First-principles data

## tantalum tetratelluride in P4/ncc, no. 130
HSE06 results
theoretical energy band gap: 0.00 eV
measured: TaTe4 (phase not stated): band gap 0 eV (metallic, no gap)